DFT results

Task: estimate the DFT (r2SCAN) result for Al1 Cu1 (Pnma, no. 62).
Answer: Re(ε) at 633 nm -4.2 and imaginary part of the dielectric function at 633 nm 28

Q: What does DFT (r2SCAN) give for Mo5B2As (I4/mcm)?
A: The Re(ε) at 633 nm is -10 and the imaginary part of the dielectric function at 633 nm is 16.

Q: What does DFT (r2SCAN) give for YScAgIn (F-43m)?
A: The Re(ε) at 633 nm is -0.36 and the imaginary part of the dielectric function at 633 nm is 13.

Task: estimate the r²SCAN+rVV10 result for In1 S2 Te1 (R-3m, no. 166).
Answer: Re(ε) at 633 nm 6.3 and imaginary part of the dielectric function at 633 nm 3.1